ullmannite-type IrBiTe | PET-OMAD-S (machine-learned potential) | unit-cell volume 278.8 Å³ | number of atoms in the cell 12 | volume per atom 23.23 Å³
Hf2Ni2Pd3Pt (space group Cm) | DFT-r2SCAN | unit-cell volume (32 atoms) 474.9 Å³ | volume per atom 14.84 Å³
metallic silver | GFN1-xTB (tight binding) | unit-cell volume (4 atoms) 75.66 Å³
δ′-niobium(III) nitride | DFT-r2SCAN | unit-cell volume 42.62 Å³ | number of atoms in the cell 4